Calculated properties

tetragonal BaSrTi2O6(110) [perovskite (100)]/tetragonal BaTe3(001) interface; r2SCAN+rVV10; work of separation: 0.373 J/m²; shortest distance across: 2.72 Å; interface dipole: -1.55 eV
P21/c MoO2(010) on I4/mcm TiSb2(110); r2SCAN+rVV10; work of separation: 2.36 J/m²; shortest distance across: 2.08 Å; contact potential: 1.43 eV
F-43m CdS(100) on P4/nmm SrTiN2(001); r2SCAN+rVV10; work of separation: 0.870 J/m²; shortest distance across: 2.19 Å; interface dipole: 1.81 eV
RuAl(110) deposited on W2B(101) (CuAl2 structure); r2SCAN+rVV10; work of separation: 4.80 J/m²; work of adhesion (at most twice the metal's surface energy): 4.80 J/m²; contact angle: 39 degrees; spacing: 2.02 Å
α-Al(110)/orthorhombic ZrTe5(010) interface; r2SCAN+rVV10; work of separation: 0.478 J/m²; shortest distance across: 2.86 Å; contact potential: -0.425 eV
tetragonal AlGaAs2(100) [zincblende (110)]/zinc-blende BeTe(110) interface; r2SCAN+rVV10; work of separation: 1.54 J/m²; shortest distance across: 2.22 Å; interface dipole: 0.08 eV
Cu(001) deposited on Hf-terminated SrHfO3(010) (orthorhombic perovskite structure); r2SCAN+rVV10 (remark: this method failed a lab check: a work of adhesion's change between two substrates); work of separation: 1.29 J/m²; work of adhesion (at most twice the metal's surface energy): 1.29 J/m²; contact angle: 111 degrees
In(101) on Al2O3(01−12) (corundum structure); r2SCAN+rVV10 (remark: this method failed a lab check: a work of adhesion's change between two substrates); work of separation: 0.57 J/m²; work of adhesion (at most twice the metal's surface energy): 0.57 J/m²; contact angle: 84 degrees; vs experiment: In on Al2O3: work of adhesion = 0.245 J/m² (liquid metal, sessile drop)
half-Heusler YNiSb(100)/tetragonal PrOBr(001) interface; r2SCAN+rVV10; work of separation: 0.42 J/m²; shortest distance across: 2.46 Å; interface dipole: 0.34 eV
Ga(010) deposited on TaN-terminated TaN(10−11) (tungsten carbide structure); r2SCAN+rVV10; work of separation: 2.40 J/m²; work of adhesion (at most twice the metal's surface energy): 2.40 J/m²; spacing: 1.95 Å
monoclinic XeF4(10-2)/TiO2(112) (I41/amd) interface; r2SCAN+rVV10; work of separation: 1.06 J/m²; shortest distance across: 1.81 Å; interface dipole: 0.62 eV
cubic ScAl3(100)/cubic TiRu(100) interface; r2SCAN+rVV10; work of separation: 4.93 J/m²; shortest distance across: 2.44 Å; contact potential: 0.52 eV
F-43m ZnTe(110) on P-4m2 Si3Ge(112) [diamond structure (110)]; r2SCAN+rVV10; work of separation: 1.22 J/m²; shortest distance across: 2.35 Å; interface dipole: -0.54 eV
P4/mmm TiAl(001) on Pmmn Ag3Sn(100); r2SCAN+rVV10; work of separation: 3.36 J/m²; shortest distance across: 2.69 Å; contact potential: -0.01 eV
TiSi2(010) (Fddd)/tetragonal HfO2(001) interface; r2SCAN+rVV10 (remark: this method failed a lab check: work of separation); work of separation: 1.38 J/m²
Fm-3m Au(111) on F-43m GaP(111)A, fit 2; r2SCAN+rVV10 (remark: this method failed a lab check: work of separation); work of separation: 1.77 J/m²